First-principles data

We ran r²SCAN+rVV10 shifted to the HSE06 gap on silicon ditelluride (SiTe2) in P21/c and found that its calculated onset energy in excess of the band gap E_g is 0.53 eV, its direct absorption edge (α = 10 μm⁻¹) is 2.50 eV, its α_direct at λ = 589 nm is 4.9 per μm and its ideal PCE at 0.5 μm absorber thickness (direct transitions only) is 16.9 %.
We ran r²SCAN shifted to the HSE06 gap on Dy3SbO3 in C2/m (remark: 4f levels left out) and found that its calculated onset energy in excess of the band gap E_g is 0.67 eV, its direct absorption edge (α = 10 μm⁻¹) is 1.76 eV, its α_direct at λ = 589 nm is 12 per μm and its ideal PCE at 0.5 μm absorber thickness (direct transitions only) is 15.2 %.
When K2Pb2Se2S in C2/m is calculated with r²SCAN+rVV10 shifted to the HSE06 gap, the calculated onset energy in excess of the band gap E_g is 0.67 eV, the direct absorption edge (α = 10 μm⁻¹) is 2.27 eV and the ideal PCE at 0.5 μm absorber thickness (direct transitions only) is 17.2 %.
We ran r²SCAN+rVV10 shifted to the HSE06 gap on Pb2SnS4 in Cmmm and found that its calculated onset energy in excess of the band gap E_g is 0.94 eV, its direct absorption edge (α = 10 μm⁻¹) is 2.56 eV, its α_direct at λ = 589 nm is 3.7 per μm and its ideal PCE at 0.5 μm absorber thickness (direct transitions only) is 11.0 %.
When BaTeS2 in Imm2 is calculated with r²SCAN+rVV10 shifted to the HSE06 gap, the calculated onset energy in excess of the band gap E_g is 0.44 eV, the direct absorption edge (α = 10 μm⁻¹) is 3.11 eV, the α_direct at λ = 589 nm is 0.70 per μm and the ideal PCE at 0.5 μm absorber thickness (direct transitions only) is 15.8 %.
When NaLaRhH5 in P4/nmm is calculated with r²SCAN shifted to the HSE06 gap, the calculated onset energy in excess of the band gap E_g is 0.15 eV, the direct absorption edge (α = 10 μm⁻¹) is 1.04 eV, the α_direct at λ = 589 nm is 15 per μm and the ideal PCE at 0.5 μm absorber thickness (direct transitions only) is 19.9 %.
When Cs8CmO6 in P-1 is calculated with r²SCAN+rVV10 shifted to the HSE06 gap, the calculated onset energy in excess of the band gap E_g is 0.08 eV, the direct absorption edge (α = 10 μm⁻¹) is 3.67 eV, the α_direct at λ = 589 nm is 1.3 per μm and the ideal PCE at 0.5 μm absorber thickness (direct transitions only) is 16.3 %.
When RbBi in P21/c is calculated with r²SCAN shifted to the HSE06 gap + SOC, the calculated onset energy in excess of the band gap E_g is 0.04 eV, the direct absorption edge (α = 10 μm⁻¹) is 0.87 eV, the α_direct at λ = 589 nm is 37 per μm and the ideal PCE at 0.5 μm absorber thickness (direct transitions only) is 20.9 %.
When potassium superoxide (KO2) in C2/c is calculated with r²SCAN shifted to the HSE06 gap, the calculated onset energy in excess of the band gap E_g is 0.04 eV, the direct absorption edge (α = 10 μm⁻¹) is 2.86 eV, the α_direct at λ = 589 nm is 0.00 per μm and the ideal PCE at 0.5 μm absorber thickness (direct transitions only) is 3.9 %.
When Cr3SeI4Cl3 in P3m1 is calculated with r²SCAN+U+rVV10 shifted to the HSE06 gap, the calculated onset energy in excess of the band gap E_g is 0.29 eV, the direct absorption edge (α = 10 μm⁻¹) is 2.34 eV, the α_direct at λ = 589 nm is 4.1 per μm and the ideal PCE at 0.5 μm absorber thickness (direct transitions only) is 19.1 %.
When SrU2S6 in P-31m is calculated with r²SCAN+rVV10 shifted to the HSE06 gap, the calculated onset energy in excess of the band gap E_g is 0.50 eV, the direct absorption edge (α = 10 μm⁻¹) is 3.16 eV, the α_direct at λ = 589 nm is 0.00 per μm and the ideal PCE at 0.5 μm absorber thickness (direct transitions only) is 6.9 %.
When Nb2FePdSn2 in I-42d is calculated with r²SCAN shifted to the HSE06 gap, the calculated onset energy in excess of the band gap E_g is 0.79 eV, the direct absorption edge (α = 10 μm⁻¹) is 1.70 eV, the α_direct at λ = 589 nm is 76 per μm and the ideal PCE at 0.5 μm absorber thickness (direct transitions only) is 12.9 %.
When AuP10 in P-1 is calculated with r²SCAN+rVV10 shifted to the HSE06 gap, the calculated onset energy in excess of the band gap E_g is 0.16 eV, the direct absorption edge (α = 10 μm⁻¹) is 2.35 eV, the α_direct at λ = 589 nm is 4.3 per μm and the ideal PCE at 0.5 μm absorber thickness (direct transitions only) is 25.4 %.
We ran r²SCAN shifted to the HSE06 gap on HgCrPuO6 in P21/c and found that its calculated onset energy in excess of the band gap E_g is 0.00 eV, its direct absorption edge (α = 10 μm⁻¹) is 2.78 eV, its α_direct at λ = 589 nm is 0.00 per μm and its ideal PCE at 0.5 μm absorber thickness (direct transitions only) is 10.1 %.
We ran r²SCAN shifted to the HSE06 gap on YBiO4 in P2/c and found that its calculated onset energy in excess of the band gap E_g is 0.11 eV, its direct absorption edge (α = 10 μm⁻¹) is 2.96 eV, its α_direct at λ = 589 nm is 0.00 per μm and its ideal PCE at 0.5 μm absorber thickness (direct transitions only) is 15.6 %.
When α-dysprosium(III) sulfide is calculated with r²SCAN shifted to the HSE06 gap (remark: 4f levels left out), the calculated onset energy in excess of the band gap E_g is 0.62 eV, the direct absorption edge (α = 10 μm⁻¹) is 3.19 eV, the α_direct at λ = 589 nm is 1.0 per μm and the ideal PCE at 0.5 μm absorber thickness (direct transitions only) is 12.5 %.
When Na2UPuBr8 in P2/m is calculated with r²SCAN+U shifted to the HSE06 gap, the calculated onset energy in excess of the band gap E_g is 0.02 eV, the direct absorption edge (α = 10 μm⁻¹) is 1.73 eV, the α_direct at λ = 589 nm is 0.0052 per μm and the ideal PCE at 0.5 μm absorber thickness (direct transitions only) is 5.4 %.
We ran r²SCAN shifted to the HSE06 gap on Li2NbF6 in P-31m and found that its calculated onset energy in excess of the band gap E_g is 0.07 eV, its direct absorption edge (α = 10 μm⁻¹) is 7.71 eV, its α_direct at λ = 589 nm is 0.00 per μm and its ideal PCE at 0.5 μm absorber thickness (direct transitions only) is 5.0 %.
When C10H7N3O in P-1 is calculated with r²SCAN+rVV10 shifted to the HSE06 gap, the calculated onset energy in excess of the band gap E_g is 0.15 eV, the direct absorption edge (α = 10 μm⁻¹) is 3.38 eV, the α_direct at λ = 589 nm is 0.00 per μm and the ideal PCE at 0.5 μm absorber thickness (direct transitions only) is 1.8 %.
We ran r²SCAN shifted to the HSE06 gap on Sr6ZnRu2O12 in C2/m and found that its calculated onset energy in excess of the band gap E_g is 0.09 eV, its direct absorption edge (α = 10 μm⁻¹) is 2.71 eV, its α_direct at λ = 589 nm is 0.00 per μm and its ideal PCE at 0.5 μm absorber thickness (direct transitions only) is 10.4 %.
We ran r²SCAN+rVV10 shifted to the HSE06 gap on CaSn3Se4 in Pm and found that its calculated onset energy in excess of the band gap E_g is 0.18 eV, its direct absorption edge (α = 10 μm⁻¹) is 1.41 eV, its α_direct at λ = 589 nm is 42 per μm and its ideal PCE at 0.5 μm absorber thickness (direct transitions only) is 17.7 %.
When Ba2Cu2FeF12 in P-1 is calculated with r²SCAN+U shifted to the HSE06 gap, the calculated onset energy in excess of the band gap E_g is 0.06 eV, the direct absorption edge (α = 10 μm⁻¹) is 0.79 eV and the α_direct at λ = 589 nm is 0.45 per μm.
We ran r²SCAN+rVV10 shifted to the HSE06 gap on NbHS2 in R3m and found that its calculated onset energy in excess of the band gap E_g is 0.36 eV, its direct absorption edge (α = 10 μm⁻¹) is 3.10 eV, its α_direct at λ = 589 nm is 0.00 per μm and its ideal PCE at 0.5 μm absorber thickness (direct transitions only) is 6.6 %.
We ran r²SCAN shifted to the HSE06 gap on Bi2OSe2 in Ibam and found that its calculated onset energy in excess of the band gap E_g is 0.14 eV, its direct absorption edge (α = 10 μm⁻¹) is 2.09 eV, its α_direct at λ = 589 nm is 12 per μm and its ideal PCE at 0.5 μm absorber thickness (direct transitions only) is 24.7 %.
When AgBi3Se5 in C2/m is calculated with r²SCAN+rVV10 shifted to the HSE06 gap, the calculated onset energy in excess of the band gap E_g is 0.49 eV, the direct absorption edge (α = 10 μm⁻¹) is 1.74 eV, the α_direct at λ = 589 nm is 30 per μm and the ideal PCE at 0.5 μm absorber thickness (direct transitions only) is 19.1 %.
When RbPt2O3 in R-3m is calculated with r²SCAN shifted to the HSE06 gap + SOC, the calculated onset energy in excess of the band gap E_g is 0.49 eV, the direct absorption edge (α = 10 μm⁻¹) is 3.65 eV, the α_direct at λ = 589 nm is 0.00 per μm and the ideal PCE at 0.5 μm absorber thickness (direct transitions only) is 11.5 %.
When ordered Ge0.4375Si0.5625 in P1 is calculated with r²SCAN shifted to the HSE06 gap, the calculated onset energy in excess of the band gap E_g is 1.14 eV, the direct absorption edge (α = 10 μm⁻¹) is 2.75 eV, the α_direct at λ = 589 nm is 0.78 per μm and the ideal PCE at 0.5 μm absorber thickness (direct transitions only) is 11.0 %.
We ran r²SCAN+rVV10 shifted to the HSE06 gap on tin monoxide (SnO) in Pca21 and found that its calculated onset energy in excess of the band gap E_g is 0.51 eV, its direct absorption edge (α = 10 μm⁻¹) is 3.42 eV, its α_direct at λ = 589 nm is 0.00 per μm and its ideal PCE at 0.5 μm absorber thickness (direct transitions only) is 5.7 %.
When Cs2TeI2Br4 in I4/mmm is calculated with r²SCAN+rVV10 shifted to the HSE06 gap, the calculated onset energy in excess of the band gap E_g is 0.53 eV, the direct absorption edge (α = 10 μm⁻¹) is 2.56 eV, the α_direct at λ = 589 nm is 0.00 per μm and the ideal PCE at 0.5 μm absorber thickness (direct transitions only) is 9.8 %.
We ran r²SCAN+rVV10 shifted to the HSE06 gap on NiIn2Se4 in P1 and found that its calculated onset energy in excess of the band gap E_g is 0.14 eV, its direct absorption edge (α = 10 μm⁻¹) is 2.34 eV, its α_direct at λ = 589 nm is 4.3 per μm and its ideal PCE at 0.5 μm absorber thickness (direct transitions only) is 23.7 %.
We ran r²SCAN shifted to the HSE06 gap + SOC on AgBiOTe in P4/nmm and found that its calculated onset energy in excess of the band gap E_g is 0.24 eV, its direct absorption edge (α = 10 μm⁻¹) is 1.21 eV, its α_direct at λ = 589 nm is 31 per μm and its ideal PCE at 0.5 μm absorber thickness (direct transitions only) is 8.9 %.
When nickel indium sulfide (NiIn2S4) in Imma is calculated with r²SCAN shifted to the HSE06 gap, the calculated onset energy in excess of the band gap E_g is 0.24 eV, the direct absorption edge (α = 10 μm⁻¹) is 2.52 eV, the α_direct at λ = 589 nm is 0.38 per μm and the ideal PCE at 0.5 μm absorber thickness (direct transitions only) is 17.3 %.